Computed values

r2SCAN+rVV10 predicts that WNb3S7Te (#6) (ε_biax = +1.2% in the (001) plane) has a distance from tungsten to the furthest atom in its first coordination sphere of 2.435 angstrom and an out-of-plane strain ε_⊥ for the (001) orientation of -0.375 %.